compound; space group; system; theory; remark; result
AgSc3N; #127; -; r2SCAN meta-GGA; -; formation energy per atom -1.00 eV/atom
(001) SnS2O6F2 surface; #14; top layer O, then F; r2SCAN+rVV10; -; "surface LUMO depth below the bulk conduction band minimum 0.49 eV; mean tensile surface stress (τ_11 + τ_22)/2 0.0 N/m"
TaCaKS4; #11; -; HSE06 hybrid DFT; -; "computed lowest direct bandgap 3.36 eV; computed electronic band gap E_g with SOC included 3.31 eV; computed min. direct gap (incl. SOC) 3.36 eV"
Al4CuPt3; #47; -; MS-PBEl; doubtful: it includes the strain energy of another functional's geometry; formation energy per atom -0.87 eV/atom
stage-1 RbC8; -; -; HSE06 with spin–orbit coupling; -; "300 K conductivity-to-relaxation-time ratio (undoped) 360 ×10¹⁸ per Ω m s; 600 K conductivity-to-relaxation-time ratio (undoped) 350 ×10¹⁸ per Ω m s; 900 K conductivity-to-relaxation-time ratio (undoped) 350 ×10¹⁸ per Ω m s"
TiMnLiO4; #15; -; r2SCAN+U; -; "number of electrons in occupied 3d states per Mn atom 4.9; occupied Mn 3d band center relative to the valence band maximum -3.84 eV; number of electrons in occupied 3d states per Ti atom 1.9; occupied Ti 3d band center relative to the valence band maximum -4.51 eV; number of electrons in occupied 2p states per O atom 5.0; occupied O 2p band center relative to the valence band maximum -3.66 eV"
tetragonal ZrS (001) deposited on tetragonal NdOBr (001); -; -; r2SCAN+rVV10; this method failed a lab check: work of separation; work of separation 0.27 J/m²
γ-Ca2GeO4; -; -; r2SCAN meta-GGA; -; computed lowest direct bandgap 4.40 eV
trigonal Tm2O2S (0001) deposited on rhombohedral RbLaS2 (0001); -; -; r2SCAN+rVV10; -; "work of separation 0.17 J/m²; shortest interfacial contact distance 3.13 Å; interface dipole 0.26 eV"
RuW2TiN2; #44; -; MS-PBEl; doubtful: it includes the strain energy of another functional's geometry; formation energy per atom -0.28 eV/atom
paramontroseite VO2; -; -; r2SCAN+U; -; "interband imaginary permittivity ε″ at 0.5 eV 7.0; interband imaginary permittivity ε″ at 0.75 eV 8.6; interband imaginary permittivity ε″ at 1 eV 16; interband imaginary permittivity ε″ at 1.25 eV 13; interband imaginary permittivity ε″ at 1.5 eV 6.9; interband imaginary permittivity ε″ at 2 eV 1.5"
La2C; #227; -; r2SCAN meta-GGA; -; number of electrons per f.u. not assigned to any atom 0.09
(100) GaMgAs surface; #5; 7.4 Å film; r2SCAN meta-GGA; -; surface electron affinity χ 4.25 eV
CdKSb; #129; In replacing Cd, in the growth that favours it most; r2SCAN+rVV10 with HSE06 band edges; further charges may be stable; midgap formation energy 0.11 eV
SiSeS; #46; -; r2SCAN and r2SCAN+rVV10; -; "largest linear electro-optic coefficient 0.45 pm/V; maximum electro-optic figure of merit n³r 3.29 pm/V; maximum electro-optic figure of merit n³r/ε (ε along the field) 0.79 pm/V"
CoFeB2; #38; under +2% of biaxial strain in the (100) plane (on the ordered crystal's own axes); DFT-LDA; -; "density of states within about 0.4 eV of the Fermi energy 0.723 states/eV per atom; degree of spin polarisation around E_F -25.87 %; largest local spin magnetic moment μ_spin 1.164 Bohr magnetons"
GaPdNiSc; #216; -; r2SCAN meta-GGA; -; "CIELAB lightness 72; redness (a*) 4; color parameter b* 4; C* value in CIELAB color space 6"
delafossite ScCuO2; #166; C replacing O; r2SCAN with HSE06 band edges; -; "unpaired-spin count for q = +1 1; unpaired-spin count for q = 0 2; unpaired-spin count for q = -1 1; unpaired-spin count for q = -2 0.00"
HfInCuSe3; #11; -; r2SCAN meta-GGA; -; "band gap pressure coefficient -26.8 meV/GPa; computed volume deformation potential of the band gap a_V 0.91 eV; computed volume deformation potential of the minimum direct band gap 0.66 eV; bulk modulus (K) 34.0 GPa"
PdCaSi; #198; -; r2SCAN meta-GGA; -; "d_NN(Pd–Si) 2.31 Å; d_NN(Ca–Si) 3.16 Å"
zinc-blende GaAs; #216; complex formed by C replacing As and Ga on the As site; HSE06 hybrid DFT; -; "M_tot (q = 0) 1 Bohr magnetons; M_tot (q = -1) 0 Bohr magnetons; M_tot (q = -2) 1 Bohr magnetons; M_tot (q = -3) 0 Bohr magnetons"
VTl2F6; #225; -0.8% uniaxial strain along [111]; optB88-vdW; -; "degree of spin polarisation around E_F 100 %; largest local spin magnetic moment μ_spin 0.954 Bohr magnetons"
Mo-B-Si metallic glass (28 at.% B and 10 at.% Si, balance Mo); -; -; r2SCAN meta-GGA; a learned potential made the glass; material density 8.46 g/cm^3
NiIr; C2/m; -; r2SCAN meta-GGA; -; "Ni 3d partial density of states at the Fermi level per eV per Ni atom 1.11; Ir 5d partial density of states at the Fermi level per eV per Ir atom 0.97"
Sn4HfSe10; #164; -0.5% biaxial strain in the (0001) plane; rev-vdW-DF2; -; volume 25.9 Å3/atom
Zn11CoCa; #12; -; r2SCAN meta-GGA; -; density of states at the Fermi level 0.35 per eV per atom
InZnTi4N2; #187; -3% uniaxial strain along [1-100], other dimensions held; DFT (PBEsol); -; lowest Γ-point phonon frequency excluding acoustic modes (imaginary reported as negative) 80.86 cm-1
In5KTe8; #12; -; r2SCAN+rVV10; -; "number of electrons in occupied 3p states per K atom 6.0; occupied K 3p band center relative to the valence band maximum -14.48 eV; number of electrons in occupied 5s states per In atom 1.1; occupied In 5s band center relative to the valence band maximum -5.69 eV; number of electrons in occupied 5p states per In atom 1.7; number of electrons in occupied 5s states per Te atom 1.7"
Be3Rb2Se4; #72; -; r2SCAN meta-GGA; -; "E above hull 0.0 meV per atom; atomization energy per atom 3.68 eV/atom; D_calc 4.12 g/cm^3"
Sm3MgAlS7; P63; -; r2SCAN meta-GGA; -; "effective hole mass parallel to the ab plane 0.95 m_0; hole effective mass along the c axis 1.6 m_0"
Pt6NiV; #123; -; r2SCAN meta-GGA; -; "G 103 GPa; modulus of elasticity 270 GPa; Poisson coefficient 0.32; D_calc 18.3 g/cm^3; bulk modulus (K) 243 GPa; universal anisotropic index 0.21"
1T-ZrSe2; -; conduction-band electrons; PBEsol on HSE06 bands; The power factor isn't converged with the carriers' mesh of wavevectors; "drift mobility μ_a along a at T = 300 K 62 cm²/(V s); c-axis drift mobility (300 K) 23 cm²/(V s)"